[r2SCAN+U] monoclinic Ge2MoO6 [C2/c]: C44 = 31.4 GPa, C55 = 41.4 GPa, C66 = 80.1 GPa, C15 = 1.4 GPa, C25 = 0.9 GPa, C35 = 9.6 GPa
[r2SCAN+rVV10] C20H14CuO10 [P-1]: effective valence band density of states (300 K) = 6.5e+20 cm^-3, energy separation to the next valence band of the same spin = 0.69 eV, depth of the opposite-spin valence-band top below the VBM = 0.45 eV
[DFT (r2SCAN)] monoclinic La7IrPt4 [Cm], 193Ir Mössbauer effect: chemical isomer shift of Ir relative to iridium metal = 3.72 mm/s
[DFT (r2SCAN)] monoclinic Hf5MoN6 [C2/m]: density of states at the Fermi level with spin-orbit coupling = 0.37 per eV per atom
[r2SCAN with HSE06 band edges] hexagonal trisodium arsenide [P63/mmc], N_As, under the most favorable growth conditions for the defect (remark: further charges may be stable): defect formation energy at mid-gap = 2.29 eV
[hybrid DFT (HSE06)] CsMn8GaGeSe4 [P4/mmm]: calculated band-gap energy = 1.09 eV
[DFT (r2SCAN)] tetragonal Fr2CuCl5 [P4/mmm] (remark: doubtful: the k-mesh, or the interpolation on it, may be too coarse): max. atomic spin moment m_s = 0.535 μ_B
[DFT (r2SCAN)] monoclinic HfTa8Nb2 [C2/m]: CIELAB lightness L* = 71, CIELAB red-green coordinate a* = 12, color parameter b* = 0.00, metric chroma C*_ab = 12
[DFT (r2SCAN)] hexagonal molybdenum dinitride [P-6m2]: E above hull = 41 meV atom⁻¹, cohesive energy of the solid = 5.47 eV atom⁻¹, crystal density = 7.26 g/cm^3
[DFT (r2SCAN)] monoclinic Pd8GaSi2 [C2/m]: Pd 4d PDOS at E_F (states/eV/Pd atom) = 0.26, Ga 4s PDOS at E_F (states/eV/Ga atom) = 0.081, Ga 4p PDOS at E_F (states/eV/Ga atom) = 0.43, Si 3p PDOS at E_F (states/eV/Si atom) = 0.38
[r2SCAN+rVV10] orthorhombic TaPtSe5 [Cmcm]: mean Pt Bader volume = 17.6 Å^3, mean Ta Bader volume = 12.7 Å^3, mean Se Bader volume = 25.8 Å^3
[r2SCAN+U] monoclinic LaMo2O6 [P21] (remark: without LO-TO splitting): highest-frequency Γ mode without LO–TO splitting = 721 cm⁻¹
[PBEsol, from the optical spectrum] monoclinic molybdenum(III) sulfide [P21/m], wavelength: 555, thickness: 200: ħω_p (Drude) = 2.95 eV
[r2SCAN+rVV10] triclinic C13H11NO4 [P-1]: C–H nearest-neighbor distance = 1.08 Å, C–O nearest-neighbor distance = 1.20 Å, C–N nearest-neighbor distance = 1.29 Å, first-neighbor distance r(C–C) = 1.36 Å
[DFT (r2SCAN)] monoclinic Co2Ni4Pt3 [C2/m]: magnitude of the spin contribution to the cobalt magnetic moment in the presence of SOC = 2.12 μ_B, magnitude of the spin contribution to the nickel magnetic moment in the presence of SOC = 0.85 μ_B, magnitude of the spin contribution to the platinum magnetic moment in the presence of SOC = 0.38 μ_B, net spin magnetisation including spin-orbit coupling = 8.18 μB per formula unit
[r2SCAN+U] monoclinic Bi2Cu(SeO3)4 [P21/c]: magnitude of the spin contribution to the copper magnetic moment in the presence of SOC = 0.71 μ_B, net spin magnetisation including spin-orbit coupling = 1.00 μB per formula unit
[DFT (r2SCAN)] trigonal Ti10Sn6B [P-31m]: Ti–B nearest-neighbor distance = 2.28 Å, first-neighbor distance r(Ti–Ti) = 2.73 Å, Ti–Sn nearest-neighbor distance = 2.77 Å
[DFT (r2SCAN)] monoclinic Sr3Ag3Ga [C2/m]: formation energy per atom = -0.31 eV atom⁻¹
[DFT (r2SCAN)] double perovskite tricalcium tungstate, (100) in-plane biaxial strain of +1.5%, no out-of-plane cell relaxation: calculated minimum direct band gap = 3.797 eV
[DFT (r2SCAN)] monoclinic Mg3Zr2TiN6 [C2/m]: frequency of the lowest Γ-point optical mode (negative values denote imaginary frequencies) = 56.87 cm⁻¹
[DFT (r2SCAN)] trigonal Ga2AlN3 [P3m1], +1% axial strain in the [0001] direction: lattice constant a = 3.148 Å, unit cell dimension c = 7.804 Å, crystal density = 5.167 g/cm^3, average nearest-neighbor distance ⟨d_NN⟩ = 1.922 Å, shortest center-to-vertex distance in the N coordination polyhedron = 1.894 Å, largest N–ligand distance in the first coordination shell = 1.975 Å
[SOGGA] monoclinic Cd3Hg2Te5 [Cm], Va_Hg[0] (site 1 of 2), 30-atom supercell: calculated maximum bandgap in the neighbourhood of the Fermi energy = 0.281 eV, calculated HOMO-LUMO energy gap ΔE_HL = 0.000 eV
[r2SCAN+rVV10] α-uranyl oxide [P-3m1]: magnetization M = 0.00 Bohr magnetons per atom
[DFT (r2SCAN)] orthorhombic cesium metazirconate [Cmcm], (100) surface: surface ionization energy (IE) calculated with a semilocal XC functional = 3.31 eV, surface semilocal EA = -1.13 eV